Q: What does r²SCAN+rVV10 give for La4AsP2Se (P2/m) (remark: metallic, and in good metals electrons carry most of the heat)?
A: The bulk-to-shear modulus ratio is 1.68, the compressional wave velocity is 4.92 km s⁻¹, the transverse acoustic velocity is 2.84 km s⁻¹, the Debye-averaged speed of sound is 3.15 km s⁻¹, the T_Debye is 308 K and the minimal lattice thermal conductivity (k_min) is 0.64 W/m·K.

Task: estimate the r²SCAN result for RuBaAs (P4/nmm, tetragonal) (+2% biaxial strain in the (001) plane) (remark: without LO-TO splitting).
Answer: highest-frequency Γ mode without LO–TO splitting 251 cm⁻¹

Q: What does r²SCAN + spin-orbit coupling give for CuAu-ordered InAlAs2 (P-4m2)?
A: The S (undoped, τ ∝ 1/DOS, 600 K) is -974 μV/K and the S (undoped, τ ∝ 1/DOS, 900 K) is -652 μV/K.

Q: What does r²SCAN+rVV10 give for P-3m1 MgBe2N2(0001) on Fd-3m ZnGa2O4(111)?
A: The work of separation is 2.55 J m⁻², the closest atomic contact across the interface is 1.64 Å and the potential step due to the interface dipole is 1.13 eV.

Task: estimate the r²SCAN result for SmPr2Rb3O6 (C2/m, monoclinic).
Answer: effective mass m_n* for electrons 3° away from [10−1] 0.63 m₀ and effective electron mass m*_e (⊥ to that direction) 0.62 m₀

Q: What does r²SCAN+U give for FeTi3(PO4)6 (R3)?
A: The bulk elastic modulus is 47 GPa.

Q: What does PBEsol give for Rh5AgSe8 (F-43m, cubic)?
A: The bulk elastic modulus is 111 GPa.

Task: estimate the rev-vdW-DF2 result for Ta2PtAl3 (R-3m).
Answer: average DOS within approximately ±0.4 eV of the Fermi level 0.478 states/eV per atom

Q: What does r²SCAN+rVV10 with HSE06 band edges give for Ag (100) [Fm-3m]/ZnGa2Te4 (100) [I-4] (remark: this method failed a lab check: a barrier's change between two metals on one substrate)?
A: The n-type Schottky barrier is 0.79 eV and the p-type Schottky barrier is 0.75 eV.

Task: estimate the PBEsol+DMFT at 600 K with a fixed double counting result for Fe2CuAl2 (I4/mmm) (double counting: fixed, bands: pbesol, kelvin: 600).
Answer: minimum of the magnetic-ion character at the VBM and at the CBM (DMFT, 0 if gapless or if the gap is set by a wide band) 0.00 %

Q: What does PET-OMat-S (machine-learned potential) give for AgCsBr2 (R-3m, rhombohedral)?
A: The lowest q = 0 optical phonon frequency ν_opt (minus sign if imaginary) is 36.07 cm⁻¹.

Q: What does r²SCAN+rVV10 with HSE06 band edges give for a ruthenium interstitial in rock-salt PbS (in the growth that favours it most) (remark: further charges may be stable)?
A: The formation energy in the +4 charge state with the Fermi level at the valence band maximum is 2.35 eV, the formation energy in the +3 charge state with the Fermi level at the valence band maximum is 2.14 eV, the formation energy in the +2 charge state with the Fermi level at the valence band maximum is 2.38 eV and the formation energy in the +1 charge state with the Fermi level at the valence band maximum is 2.83 eV.